Computed values

scheelite-type ZrGeO4 by PBEsol => volume of the unit cell 249.7 Å³, number of atoms in the cell 24, volume per atom 10.40 Å³
HfSnO4 (C2/m) by rVV10 => volume of the unit cell (Z = 2) 167.8 Å³, volume per atom 13.99 Å³